When Ga$_{3}$Ag$_{2}$Ca (No. 12) is calculated with r2SCAN meta-GGA, the reflectivity (450 nm) is 66 %, the reflectivity (550 nm) is 63 %, the reflectivity (633 nm) is 66 % and the reflectivity (650 nm) is 67 %.

We ran r2SCAN meta-GGA on Au$_{4}$CaGe$_{2}$ (No. 12) and found that its reflectivity (450 nm) is 58 %, its reflectivity (550 nm) is 61 %, its reflectivity (633 nm) is 62 % and its reflectivity (650 nm) is 62 %.

We ran r2SCAN+rVV10 on PdAg$_{2}$Cs$_{3}$Cl$_{9}$ (No. 164) and found that its reflectivity (450 nm) is 10 %, its reflectivity (550 nm) is 27 %, its reflectivity (633 nm) is 36 % and its reflectivity (650 nm) is 37 %.

When SnCo$_{4}$Ti$_{3}$ (No. 123) is calculated with r2SCAN meta-GGA, the reflectivity (450 nm) is 55 %, the reflectivity (550 nm) is 55 %, the reflectivity (633 nm) is 54 % and the reflectivity (650 nm) is 53 %.

We ran r2SCAN+rVV10 on Y$_{4}$AsTe$_{3}$ (No. 139) and found that its reflectivity (450 nm) is 22 %, its reflectivity (550 nm) is 15 %, its reflectivity (633 nm) is 15 % and its reflectivity (650 nm) is 18 %.

When AgTlCsCl$_{4}$ (No. 63) is calculated with r2SCAN+rVV10, the reflectivity (450 nm) is 8 %, the reflectivity (550 nm) is 4 %, the reflectivity (633 nm) is 10 % and the reflectivity (650 nm) is 10 %.

We ran r2SCAN meta-GGA on Ni$_{2}$CaP$_{4}$ (No. 139) and found that its reflectivity (450 nm) is 37 %, its reflectivity (550 nm) is 41 %, its reflectivity (633 nm) is 39 % and its reflectivity (650 nm) is 38 %.

When Au$_{4}$Sr$_{3}$Ge$_{4}$ (No. 71) is calculated with r2SCAN meta-GGA, the reflectivity (450 nm) is 45 %, the reflectivity (550 nm) is 51 %, the reflectivity (633 nm) is 61 % and the reflectivity (650 nm) is 63 %.

When ordered Mg$_{0.5}$Zn$_{0.5}$Au (No. 119) is calculated with r2SCAN meta-GGA, the reflectivity (450 nm) is 67 %, the reflectivity (550 nm) is 71 %, the reflectivity (633 nm) is 76 % and the reflectivity (650 nm) is 76 %.

We ran r2SCAN+rVV10 on BiCa$_{2}$As$_{2}$ (No. 127) and found that its reflectivity (450 nm) is 52 %, its reflectivity (550 nm) is 46 %, its reflectivity (633 nm) is 46 % and its reflectivity (650 nm) is 45 %.

We ran r2SCAN meta-GGA on CaLa2Au8 (C2/m) and found that its reflectivity (450 nm) is 43 %, its reflectivity (550 nm) is 54 %, its reflectivity (633 nm) is 60 % and its reflectivity (650 nm) is 61 %.

We ran r2SCAN meta-GGA on Hf6MoPt (I4/mmm) and found that its reflectivity (450 nm) is 54 %, its reflectivity (550 nm) is 51 %, its reflectivity (633 nm) is 50 % and its reflectivity (650 nm) is 51 %.

When SrPd5Ag7 (Imm2) is calculated with r2SCAN meta-GGA, the reflectivity (450 nm) is 49 %, the reflectivity (550 nm) is 54 %, the reflectivity (633 nm) is 58 % and the reflectivity (650 nm) is 58 %.

When YRh3 (R-3m) is calculated with r2SCAN meta-GGA, the reflectivity (450 nm) is 60 %, the reflectivity (550 nm) is 64 %, the reflectivity (633 nm) is 68 % and the reflectivity (650 nm) is 68 %.

When Ga$_{2}$Cu$_{5}$Pd (No. 55) is calculated with r2SCAN meta-GGA, the reflectivity (450 nm) is 59 %, the reflectivity (550 nm) is 63 %, the reflectivity (633 nm) is 64 % and the reflectivity (650 nm) is 66 %.

When InPdCoSc (No. 216) is calculated with r2SCAN meta-GGA, the reflectivity (450 nm) is 41 %, the reflectivity (550 nm) is 54 %, the reflectivity (633 nm) is 48 % and the reflectivity (650 nm) is 49 %.